First-principles data

1. Ir3Co4 (R3m, No. 160): MACE-MPA-0 (machine-learned potential) (remark: without LO-TO splitting) highest-frequency Γ mode without LO–TO splitting 229 cm-1
2. Pb2MoO4 (I4/mmm): PET-MAD-S 1.6 (machine-learned potential) (remark: without LO-TO splitting) highest-frequency Γ mode without LO–TO splitting 588 cm-1